First-principles data

According to r2SCAN, K₅AuO₂Se in P4/mmm, No. 123 has a volume of the unit cell of 253.9 Å³ and a number of atoms in the cell of 9.